Simulation summary

We ran HISS on PdNiHfMg [Cmm2] and found that its cell volume V is 396.0 Å³ and its number of atoms in the cell is 24.

We ran r2SCAN+rVV10 on AlCrLu2O6 [P4/mmm] (remark: not the ground state) and found that its cell volume V is 101.7 Å³ and its number of formula units Z is 1.

When Bi3PbLi3Te7 [R3] is calculated with r2SCAN meta-GGA, the cell volume V (hexagonal axes) is 1310 Å³, the number of formula units Z is 3 and the volume per atom is 31.18 Å³.

When Ni8CO [P4/mmm] is calculated with DFT (PBEsol), the cell volume V (Z = 1) is 101.0 Å³.

When Ta4NbBi [Amm2] is calculated with HSE06 hybrid DFT, the cell volume V is 226.0 Å³ and the number of atoms in the cell is 12.

We ran DFT (PBEsol) on CuAu3Ag2Sn2 [Pn-3m] and found that its cell volume V (Z = 2) is 287.0 Å³ and its volume per atom is 17.94 Å³.

When RbVBr3 [P63/mmc] is calculated with r2SCAN meta-GGA, the cell volume V is 310.4 Å³, the number of formula units Z is 2 and the volume per atom is 31.04 Å³.

We ran PET-OMat-S (machine-learned potential) on Cu3SnO4 [P3m1] and found that its cell volume V (Z = 1) is 108.0 Å³ and its volume per atom is 13.51 Å³.

We ran PET-OMAD-S (machine-learned potential) on Zn2SiSeS3 [P1] and found that its cell volume V is 141.7 Å³ and its number of formula units Z is 1.

We ran DFT (PBEsol) on rhombohedral germanium telluride and found that its cell volume V (hexagonal axes) is 157.1 Å³, its number of formula units Z is 3 and its volume per atom is 26.18 Å³.

When VMnFe4Si2 [I41/amd] is calculated with DFT (PBE), the cell volume V (Z = 4) is 352.0 Å³ and the volume per atom is 11.00 Å³.

When GaInS3 [R3c] is calculated with SevenNet-0 (machine-learned potential), the cell volume V (hexagonal axes) is 644.1 Å³ and the number of formula units Z is 6.

We ran SevenNet-l3i5 (machine-learned potential) on Ag3Ir4 [I4/mmm] and found that its cell volume V is 224.6 Å³ and its number of atoms in the cell is 14.

When Hf2ZrS6 [Cm] is calculated with PET-MAD-S 1.6 (machine-learned potential), the cell volume V (18 atoms) is 407.7 Å³ and the volume per atom is 22.65 Å³.

When PbTlHf12Ge4C6 [P-6] is calculated with r2SCAN meta-GGA, the cell volume V is 396.2 Å³ and the number of formula units Z is 1.

We ran DFT (PBEsol) on NbVHfN3 [Imm2] and found that its cell volume V is 123.1 Å³ and its number of atoms in the cell is 12.